Simulation summary

Holes in orthorhombic Sr<sub>2</sub>CaAs<sub>2</sub> (Ibam) was studied in HSE06+SOC, where its highest power factor over relaxation time (with a coefficient of at least 100 microvolt per K, 300 K) equals 6.0 ×10¹⁰ W/(m K² s).
Within r2SCAN+SOC, electrons in AgP3O8 (C2/m) is found to have a highest power factor over relaxation time (300 K) of 3.2 ×10¹⁰ W/(m K² s), a highest power factor over relaxation time (600 K) of 8.7 ×10¹⁰ W/(m K² s) and a highest power factor over relaxation time (900 K) of 16 ×10¹⁰ W/(m K² s).
Holes in orthorhombic Sc<sub>2</sub>Mo<sub>3</sub>O<sub>12</sub> was studied in r2SCAN+SOC (remark: The holes are so heavy that they may hop rather than move in bands, which the calculation assumes), where its highest power factor over relaxation time (300 K) equals 5.6 ×10¹⁰ W/(m K² s).
Within HSE06+SOC, free holes in CsZn2HP2O8 (Cmce, #64) (remark: The holes are so heavy that they may hop rather than move in bands, which the calculation assumes) is found to have a highest power factor over relaxation time (300 K) of 9.0 ×10¹⁰ W/(m K² s), a highest power factor over relaxation time (600 K) of 11 ×10¹⁰ W/(m K² s) and a highest power factor over relaxation time (900 K) of 10 ×10¹⁰ W/(m K² s).
Within r2SCAN+SOC, free carriers (electrons) in monoclinic GaAlSe<sub>3</sub> (Cc) is found to have a highest power factor over relaxation time (300 K) of 7.1 ×10¹⁰ W/(m K² s), a highest power factor over relaxation time (600 K) of 21 ×10¹⁰ W/(m K² s) and a highest power factor over relaxation time (900 K) of 37 ×10¹⁰ W/(m K² s).
Within HSE06+SOC, holes in hexagonal Sr<sub>4</sub>Zn<sub>3</sub>F<sub>14</sub> (P-62m) (remark: The holes are so heavy that they may hop rather than move in bands, which the calculation assumes) is found to have a highest power factor over relaxation time (300 K) of 7.6 ×10¹⁰ W/(m K² s), a highest power factor over relaxation time (600 K) of 9.4 ×10¹⁰ W/(m K² s) and a highest power factor over relaxation time (900 K) of 9.5 ×10¹⁰ W/(m K² s).
Free carriers (electrons) in orthorhombic Sr<sub>2</sub>LaGaO<sub>5</sub> (Fmmm) was studied in HSE06+SOC, where its highest power factor over relaxation time (300 K) equals 13 ×10¹⁰ W/(m K² s), its highest power factor over relaxation time (600 K) equals 23 ×10¹⁰ W/(m K² s) and its highest power factor over relaxation time (900 K) equals 26 ×10¹⁰ W/(m K² s).
Electrons in BaC2S2O6F6 (C2/c) was studied in r2SCAN+SOC, where its highest power factor over relaxation time (300 K) equals 10 ×10¹⁰ W/(m K² s), its highest power factor over relaxation time (600 K) equals 17 ×10¹⁰ W/(m K² s) and its highest power factor over relaxation time (900 K) equals 21 ×10¹⁰ W/(m K² s).